Formula	Space group	Method	Result
antiperovskite Fe₃SnC	-	r2SCAN + SOC	Sn orbital moment for magnetization along [111] -0.002 μ_B; Fe orbital moment for magnetization along [1 −1 0] 0.050 μ_B; Sn orbital moment for magnetization along [1 −1 0] 0.000 μ_B
Hf2NbFe	P4/mmm	r2SCAN + SOC	orbital moment of Fe for c-axis magnetisation 0.019 μ_B
tetragonal MnNiCu₂	I-4m2	r2SCAN + SOC	orbital moment of Ni for c-axis magnetisation 0.028 μ_B; orbital moment per Ni atom (M ∥ a) 0.030 μ_B
tetragonal CrSnVO₆	P4₂nm	r2SCAN + SOC	orbital moment of Cr for c-axis magnetisation -0.027 μ_B; orbital moment of V for c-axis magnetisation 0.002 μ_B; orbital moment per Cr atom (M ∥ a) -0.027 μ_B; orbital moment per V atom (M ∥ a) -0.003 μ_B
trigonal CaMn₂Bi₂	P-3m1	r2SCAN + SOC	orbital moment of Mn for c-axis magnetisation 0.024 μ_B; orbital moment per Mn atom (M ∥ a) 0.067 μ_B
tetragonal Y₃Co₂In	P4/mmm	r2SCAN + SOC	orbital moment of Co for c-axis magnetisation 0.055 μ_B; orbital moment per Co atom (M ∥ a) 0.059 μ_B
tetragonal La₂MnSb₄	P-4m2	r2SCAN + SOC	orbital moment per La atom (M ∥ a) 0.000 μ_B
tetragonal Ti₆FeNi	I4/mmm	r2SCAN + SOC	orbital moment of Ni for c-axis magnetisation 0.020 μ_B; orbital moment per Ni atom (M ∥ a) 0.031 μ_B
WFe14Ge	Cmmm	r2SCAN + SOC	Ge orbital moment for magnetization along the b axis 0.004 μ_B; orbital moment of Ge for c-axis magnetisation -0.001 μ_B
tetragonal KCrF₃	I4/mcm	r2SCAN + SOC	orbital moment of Cr for c-axis magnetisation -0.014 μ_B; orbital moment per Cr atom (M ∥ a) -0.022 μ_B
FeCoIr2	I-4m2	r2SCAN + SOC	orbital moment of Co for c-axis magnetisation 0.086 μ_B
TaMoCo4	F-43m	r2SCAN + SOC	orbital moment per Ta atom (M ∥ a) 0.002 μ_B; orbital moment per Mo atom (M ∥ a) -0.019 μ_B; orbital moment per Co atom (M ∥ a) 0.100 μ_B
LaFeGe	P4/nmm	r2SCAN + SOC	Fe orbital moment for magnetization along [1 −1 0] 0.063 μ_B
cubic MgMnRuGa	F-43m	r2SCAN + SOC	Ru orbital moment for magnetization along [110] 0.004 μ_B
tetragonal YFe₄Sn₆	I-42m	r2SCAN + SOC	orbital moment of Y for c-axis magnetisation -0.001 μ_B; orbital moment per Y atom (M ∥ a) 0.003 μ_B
Ni5RhSe8	F-43m	r2SCAN + SOC	orbital moment per Rh atom (M ∥ a) 0.020 μ_B
tetragonal VNi₅Al₄	P4/mmm	r2SCAN + SOC	orbital moment of V for c-axis magnetisation -0.002 μ_B; orbital moment per V atom (M ∥ a) -0.005 μ_B
tetragonal NiPt₂Ag	P4/mmm	r2SCAN + SOC	orbital moment of Ag for c-axis magnetisation -0.003 μ_B
V2RhPd	P4/mmm	r2SCAN + SOC	orbital moment of V for c-axis magnetisation -0.010 μ_B; orbital moment per V atom (M ∥ a) -0.008 μ_B
cubic Sc₁₂Co₆Rh	Im-3	r2SCAN + SOC	orbital moment per Sc atom (M ∥ a) -0.002 μ_B; orbital moment per Co atom (M ∥ a) 0.031 μ_B; orbital moment per Rh atom (M ∥ a) 0.009 μ_B
rhombohedral Ag₇VF₁₂	R-3	r2SCAN + SOC	orbital moment of V for c-axis magnetisation 0.007 μ_B; orbital moment per V atom (M ∥ a) -0.014 μ_B
tetragonal VPt₂Au	P4/mmm	r2SCAN + SOC	orbital moment per V atom (M ∥ a) 0.049 μ_B
orthorhombic Mg₂Co₂In	Immm	r2SCAN + SOC	Co orbital moment for magnetization along the b axis 0.074 μ_B; In orbital moment for magnetization along the b axis -0.002 μ_B; orbital moment of Co for c-axis magnetisation 0.078 μ_B; orbital moment of In for c-axis magnetisation -0.001 μ_B
tetragonal CrMn₅Co₂	I4/mmm	r2SCAN + SOC	orbital moment of Co for c-axis magnetisation 0.045 μ_B